{"compound": "CsCeSnSe3", "space_group": "P21/m, No. 11", "method": "r2SCAN+rVV10 shifted to the HSE06 gap", "zero-frequency electronic refractive index": 2.39, "optical dielectric constant": 5.70, "RI at 589 nm": 2.59, "birefringence in the long-wavelength limit": 0.345, "double refraction for 589 nm light": 0.526, "direct absorption onset at α = 1 μm⁻¹ [eV]": 1.67}
{"compound": "TlIn2NpI6", "space_group": "R3, No. 146", "method": "r2SCAN+rVV10 shifted to the HSE06 gap", "zero-frequency electronic refractive index": 2.14, "optical dielectric constant": 4.57, "RI at 589 nm": 2.24, "birefringence in the long-wavelength limit": 0.037, "double refraction for 589 nm light": 0.042, "Abbe value": 15}
{"compound": "C10H12Cl4MnN2", "space_group": "P-1", "method": "r2SCAN+rVV10 shifted to the HSE06 gap", "zero-frequency electronic refractive index": 1.69, "optical dielectric constant": 2.87, "RI at 589 nm": 1.73, "birefringence in the long-wavelength limit": 0.182, "double refraction for 589 nm light": 0.197, "Abbe value": 31}
{"compound": "hilgardite-1A (Ca2B5O9Cl·H2O)", "method": "r2SCAN shifted to the HSE06 gap", "zero-frequency electronic refractive index": 1.64, "optical dielectric constant": 2.69, "RI at 589 nm": 1.65, "birefringence in the long-wavelength limit": 0.043, "double refraction for 589 nm light": 0.044, "Abbe value": 74, "expt.": "refractive index = 1.636 (parahilgardite, at 589 nm, single listed value)"}
{"compound": "CsLiMoF6", "space_group": "C2", "method": "r2SCAN+U shifted to the HSE06 gap", "zero-frequency electronic refractive index": 1.50, "optical dielectric constant": 2.25, "RI at 589 nm": 1.51, "birefringence in the long-wavelength limit": 0.030, "double refraction for 589 nm light": 0.032, "direct absorption onset at α = 1 μm⁻¹ [eV]": 5.44}
{"compound": "RbLiTeI6", "space_group": "P312, No. 149", "method": "r2SCAN shifted to the HSE06 gap + SOC", "zero-frequency electronic refractive index": 2.43, "optical dielectric constant": 5.92, "RI at 589 nm": 3.24, "birefringence in the long-wavelength limit": 0.098, "double refraction for 589 nm light": 0.451, "direct absorption onset at α = 1 μm⁻¹ [eV]": 2.11}
{"compound": "Rb3Mg2PaSe6", "space_group": "C2/m", "method": "r2SCAN+rVV10 shifted to the HSE06 gap", "zero-frequency electronic refractive index": 2.24, "optical dielectric constant": 5.02, "RI at 589 nm": 2.38, "birefringence in the long-wavelength limit": 0.097, "double refraction for 589 nm light": 0.145, "Abbe value": 11}
{"compound": "K2NaAg3(CN)6", "space_group": "P-31m, No. 162", "method": "r2SCAN shifted to the HSE06 gap", "zero-frequency electronic refractive index": 1.71, "optical dielectric constant": 2.93, "RI at 589 nm": 1.76, "birefringence in the long-wavelength limit": 0.143, "double refraction for 589 nm light": 0.124, "Abbe value": 18}
{"compound": "Tl3Sc2SbS6", "space_group": "C2/m, No. 12", "method": "r2SCAN shifted to the HSE06 gap", "zero-frequency electronic refractive index": 3.15, "optical dielectric constant": 9.90, "RI at 589 nm": 3.73, "birefringence in the long-wavelength limit": 0.032, "double refraction for 589 nm light": 0.336, "direct absorption onset at α = 1 μm⁻¹ [eV]": 1.60}
{"compound": "USiO4", "space_group": "I41/amd, No. 141", "method": "r2SCAN+U shifted to the HSE06 gap", "zero-frequency electronic refractive index": 1.89, "optical dielectric constant": 3.57, "RI at 589 nm": 1.92, "birefringence in the long-wavelength limit": 0.038, "double refraction for 589 nm light": 0.037, "Abbe value": 36, "expt.": "refractive index = 1.83 (coffinite, at 589 nm, average index, synthetic)"}
{"compound": "Tl2AtBr", "space_group": "R-3m, No. 166", "method": "r2SCAN+rVV10 shifted to the HSE06 gap", "zero-frequency electronic refractive index": 2.43, "optical dielectric constant": 5.91, "RI at 589 nm": 2.67, "birefringence in the long-wavelength limit": 0.012, "double refraction for 589 nm light": 0.006, "direct absorption onset at α = 1 μm⁻¹ [eV]": 2.38}
{"compound": "SrGe3S4", "space_group": "Pm, No. 6", "method": "r2SCAN shifted to the HSE06 gap", "zero-frequency electronic refractive index": 3.11, "optical dielectric constant": 9.65, "RI at 589 nm": 3.57, "birefringence in the long-wavelength limit": 0.328, "double refraction for 589 nm light": 0.847, "direct absorption onset at α = 1 μm⁻¹ [eV]": 1.23}